Calculated properties

Crystal; Space group; Case; Theory; E_ads of OH (HSE06) [eV]
trigonal Ni5Sb4O15(0001) slab; P-3, trigonal; slab: large; the study of adsorption in HSE06 (starting from r2SCAN's structures); 1.46